Simulation summary

compound	symmetry	theory	calculated density [g/cm³]
Fe7Co	C2/m, no. 12	r²SCAN	8.05